{"compound": "C₅GeSi₆", "space_group": "P31m", "system": "strained +4.5% in shear between [11̄00] and [0001]", "method": "MACE-MPA-0 (machine-learned potential)", "lowest optical phonon at the zone centre (negative if imaginary) [cm⁻¹]": 163.3}
{"compound": "CoNiPt₂", "space_group": "C2/m", "method": "r2SCAN", "lowest optical phonon at the zone centre (negative if imaginary) [cm⁻¹]": 117.7}
{"compound": "Hg₂MgO₅Zn₂", "space_group": "R3m", "method": "SevenNet-l3i5 (machine-learned potential)", "lowest optical phonon at the zone centre (negative if imaginary) [cm⁻¹]": 19.21}
{"compound": "ClS₂ScSr", "space_group": "C2/m", "method": "PET-MAD-S 1.6 (machine-learned potential)", "lowest optical phonon at the zone centre (negative if imaginary) [cm⁻¹]": -44.45}
{"compound": "AuBr₂Cl₂K₂", "space_group": "Cmmm", "method": "PET-OMAD-S (machine-learned potential)", "lowest optical phonon at the zone centre (negative if imaginary) [cm⁻¹]": 46.99}
{"compound": "Zr2RuSi2", "space_group": "Immm", "method": "PBEsol", "lowest optical phonon at the zone centre (negative if imaginary) [cm⁻¹]": 148.6, "electron-phonon coupling constant λ": 0.376, "electrons' mean free path at 300 K [nm]": 4.869}
{"compound": "Al₂BeSeTe₃", "space_group": "P1", "system": "-3% [100] uniaxial strain", "method": "PBEsol", "lowest optical phonon at the zone centre (negative if imaginary) [cm⁻¹]": 71.10, "mean electronic relative permittivity": 8.082, "long-wavelength refractive index (mean over directions)": 2.843}
{"compound": "SSeSn₄Te₂", "space_group": "R3m", "system": "P = 3 GPa", "method": "r2SCAN", "lowest optical phonon at the zone centre (negative if imaginary) [cm⁻¹]": -31.38}
{"compound": "WC-type NNb", "method": "r2SCAN", "lowest optical phonon at the zone centre (negative if imaginary) [cm⁻¹]": 520.4}
{"compound": "CsRbTe", "space_group": "F4̄3m", "method": "r2SCAN", "lowest optical phonon at the zone centre (negative if imaginary) [cm⁻¹]": 60.03}
{"compound": "BaSi2", "space_group": "P4332", "system": "-2% biaxial strain in the (111) plane", "method": "SG4", "lowest optical phonon at the zone centre (negative if imaginary) [cm⁻¹]": 56.98}
{"compound": "W", "space_group": "Pm3̄n", "system": "under biaxial strain of -1.5% in the (001) plane", "method": "r2SCAN", "lowest optical phonon at the zone centre (negative if imaginary) [cm⁻¹]": 102.0}